r2SCAN+D4 run on cubic ordered Sr0.75Ca0.25O in P-43m, No. 215 finished: mean electron effective mass = 0.42 m_e
r2SCAN+rVV10 run on orthorhombic ScGdS2I2 in Pmm2, No. 25 finished: mean electron effective mass = 1.70 m_e
r2SCAN+U run on monoclinic U2Cs2O5F2 in C2/m, No. 12 finished: mean electron effective mass = 4.50 m_e
r2SCAN+rVV10 run on Cs2KTbCl6 in Fm-3m finished: mean electron effective mass = 1.40 m_e